Crystal	Symmetry	System	measured	Theory	Remark	Static relative permittivity
Ba2GeS4	Pnma, no. 62	-	-	r2SCAN+rVV10	-	15.4
SSbScTe2	R3m, no. 160	-	-	PBE+D3(BJ)	doubtful	46.0
Li2GeO3 (lithium metagermanate)	Cmc21, no. 36	-	static permittivity 9.5	HSE06	-	6.5
HInO2	Pmn21	-	-	PBE	-	11.6
CsLuMo2O8	P-3m1	-	-	r²SCAN	-	6.6
wurtzite MgTe	P63mc	-	static permittivity 6.1 (β, wurtzite)	PBE	-	8.0
Ba2F6Mg	I4/mmm, no. 139	-	-	r2SCAN+rVV10	-	11.3
I7KLi6	Cmc21, no. 36	-	-	r2SCAN+rVV10	-	4.9
chalcopyrite CuAlS2	I-42d	-	static permittivity 7	r²SCAN	-	7.9
RbPbCl3 (rubidium lead trichloride)	R3c, no. 161	-	-	r2SCAN+rVV10	-	14.6
SSeW	P-6m2, no. 187	-3% isotropic strain within the (0001) plane	-	PBE+D3(BJ)	-	12.8
F5K5O6Ti3	P21/m, no. 11	-	-	r2SCAN+rVV10	-	12.3
In2N3Sc	P-3m1, no. 164	-	-	PBE	doubtful	46.0
CaMg2C3N6	C2/m	-	-	PBEsol	-	8.5
La2O9Zr3	P-1, no. 2	-	-	r²SCAN	-	27.0
GeI6K2O18	P3, no. 143	-	-	r²SCAN	-	6.1